Calculations on CsAuAl2Br8 (R-3, #148) with r²SCAN+rVV10 shifted to the HSE06 gap yield a long-wavelength index of refraction of 1.87, an optical dielectric constant of 3.50, a refractive index n (λ = 589 nm) of 1.91, a birefringence in the long-wavelength limit of 0.008, a birefringence at a wavelength of 589 nm of 0.009 and an Abbe coefficient of 28.